1. amorphous O<sub>0.6</sub>Al<sub>0.4</sub>, interstitial Pt atom: HSE06 (remark: this method missed its lab check; a learned potential made the glass; often inside a band) standard deviation over sites of the vertical level above valence band (charge +2 to +3) 0.20 eV
2. MgNb2Ru3 (P-3m1), (10-12) surface: r2SCAN surface energy 2.49 J/m2
3. K<sub>2</sub>AgSbCl<sub>6</sub> (P-1): HSE06 calculated least direct gap 3.50 eV, calculated band gap with spin-orbit coupling 2.59 eV, calculated least direct gap with spin-orbit coupling 3.28 eV
4. La<sub>4</sub>Ni<sub>4</sub>Bi<sub>3</sub>Sb<sub>5</sub> (P-4m2): r²SCAN+rVV10 mean interband ε2 from 800 to 2500 nm 30
5. KNaCdO<sub>2</sub> (C2/m), fixed RbNaCdO<sub>2</sub> cell: PBEsol calculated band gap 1.04 eV
6. Heusler ScPd2Sn (Fm-3m), (100) surface, ending in half a plane of Pd over ScSn: r2SCAN outer atoms move out from slab middle (Pd) -0.29 Å
7. Sc<sub>2</sub>MgRh (Fm-3m): r2SCAN states at the Fermi level 0.79 per eV per atom
8. B<sub>3</sub>O<sub>2</sub>F<sub>5</sub> (P2<sub>1</sub>): r2SCAN density 2.30 g/cm³, energy above competing phases 4 meV/atom, cohesive energy 5.72 eV/atom
9. CoAlCr4S8 (F-43m): r2SCAN volume 17.5 Å³/atom
10. AlLiRb₂Br₆ (P-3m1, #164): r²SCAN+rVV10 energy above hull 13 meV/atom, cohesive energy 3.28 eV/atom, density 3.91 g/cm³
11. Pb<sub>3</sub>ZrTi<sub>2</sub>O<sub>9</sub> (Cm), interstitial H atom, growth conditions giving the lowest defect formation energy: r²SCAN with HSE06 band edges formation energy with Fermi level at valence band top (charge +1) -1.06 eV, formation energy with Fermi level at valence band top (charge -1) 4.91 eV
12. Ti<sub>4</sub>CrN<sub>5</sub> (I4/mmm): HSE06 magnetic moment 0.21 μB/atom